[DFT (r2SCAN)] largely disordered HfRu deposited on a-HfSiO4, interfacial oxygen 4.5 nm⁻² (remark: a learned potential made the glass; this method failed its lab check): effective work function = 4.279 eV
[DFT (r2SCAN)] Ir3Si deposited on a-Al2O3 (remark: a learned potential made the glass; this method failed a lab check: effective work function on HfO₂): effective work function = 4.847 eV
[DFT (r2SCAN)] Lu3Ti deposited on a-SiO2 (remark: a learned potential made the glass): effective work function = 3.379 eV, work function of the parted electrode = 2.950 eV
[DFT (r2SCAN)] crystalline Re3Zn deposited on a-HfO2, interfacial oxygen 2 nm⁻² (remark: a learned potential made the glass; this method failed its lab check): effective work function = 4.432 eV
[DFT (r2SCAN)] crystalline Zr3AlC4 deposited on a-ZrO2, interfacial oxygen 7 nm⁻² (remark: a learned potential made the glass; this method failed its lab check): effective work function = 4.021 eV
[DFT (r2SCAN)] crystalline AuTa deposited on a-ZrO2, interfacial oxygen 7 nm⁻² (remark: a learned potential made the glass; this method failed its lab check): effective work function = 4.293 eV
[DFT (r2SCAN)] crystalline MoTa deposited on a-HfSiO4, interfacial oxygen 7 nm⁻² (remark: a learned potential made the glass; this method failed its lab check): effective work function = 4.522 eV
[DFT (r2SCAN)] crystalline TiWN2 deposited on a-HfO2 (remark: a learned potential made the glass; this method failed its lab check): effective work function = 3.780 eV
[DFT (r2SCAN)] Hf3Ca deposited on a-HfO2 (remark: a learned potential made the glass; this method failed a lab check: effective work function on HfO₂): effective work function = 3.29 eV
[DFT (r2SCAN)] largely disordered Mg3Nb on amorphous ZrO2 with 7 O/nm² between them (remark: a learned potential made the glass; this method failed its lab check): effective work function = 3.398 eV
[DFT (r2SCAN)] crystalline Ir3Hf deposited on a-Al2O3 (remark: a learned potential made the glass; this method failed its lab check): effective work function = 4.782 eV
[DFT (r2SCAN)] Ru3Rh deposited on a-ZrO2 (remark: a learned potential made the glass; this method failed a lab check: effective work function on HfO₂): effective work function = 4.476 eV
[DFT (r2SCAN)] crystalline Nb3Mo deposited on a-HfO2, interfacial oxygen 7 nm⁻² (remark: a learned potential made the glass; this method failed its lab check): effective work function = 3.964 eV
[DFT (r2SCAN)] crystalline ZrAlN2 deposited on a-ZrO2, interfacial oxygen 7 nm⁻² (remark: a learned potential made the glass; this method failed its lab check): effective work function = 5.331 eV
[DFT (r2SCAN)] largely disordered PbSc deposited on a-Al2O3, interfacial oxygen 4.5 nm⁻² (remark: a learned potential made the glass; this method failed its lab check): effective work function = 3.913 eV
[DFT (r2SCAN)] Al3Re deposited on a-SiO2 (remark: a learned potential made the glass): effective work function = 3.893 eV, work function of the parted electrode = 4.113 eV, unrelaxed work of separation = 0.960 J/m²